When pyrochlore Lu2V2O7 [Fd-3m] is calculated with PBEsol, the total magnetic moment is 2.00 μB per formula unit.